Sc2NiGe [P2_1/m] by DFT-r2SCAN -> L* value 77, CIE a* -1, b* coordinate in CIELAB colour space 4, C* value in CIELAB color space 5
ordered In0.2Al0.8As0.8Sb0.2 [I-4m2], at 8 gigapascals by DFT-PBEsol (remark: doubtful) -> extinction coefficient κ (λ = 193 nm) 2.683
K4Er(P3O9)2Cl·3H2O [P6_3/m] by DFT-r2SCAN -> hole eff. mass (c direction) 1.4 m_0
SrNiRuSn2 [P4/nmm] by DFT-PBEsol -> formation energy from the elements -0.29 eV per atom
tetragonal NbAs(103)/rhombohedral Sb(0001) by r2SCAN+rVV10 -> interface separation energy 0.716 J/m², shortest distance across the interface 2.77 Å, contact potential difference Φ(NbAs) − Φ(Sb) 0.662 eV
YTaPd2Sn2 [Pmn2_1] by r2SCAN shifted to the HSE06 gap -> theoretical E_onset − E_g 0.58 eV, absorption threshold for vertical transitions at α = 10 μm⁻¹ 1.40 eV, α at 589 nm (direct transitions only) 51 per μm, theoretical maximum power conversion efficiency of a 0.5 μm thick solar cell from direct absorption 10.6 %
NbRhGe [F-43m] by DFT-r2SCAN -> softest optical mode frequency at q = 0 (negative if unstable) 201.7 cm⁻¹, isotropic average of the lattice thermal conductivity tensor at 300 K 34.80 W m-1 K-1, average κ_L at 300 K (isotopically pure) 37.81 W m-1 K-1
ScNi5Al4 [P4/mmm] by DFT (LDA) -> theoretical band gap 0.00 eV
HfSnS3 [Pnma] by r2SCAN+rVV10 -> average phonon frequency of the Hf atoms 109 cm⁻¹, average phonon frequency of the Sn atoms 90 cm⁻¹, average phonon frequency of the S atoms 248 cm⁻¹
Zr3TeCl7 [P3m1] by DFT-HSE06 -> theoretical monolayer band gap 0.62 eV
HfGe [Cmcm] by MS-B86bl -> cell volume per atom 17.9 Å3/atom
scheelite SrWO4 [I41/a] by r2SCAN+D3 -> cell volume per atom 14.5 Å3/atom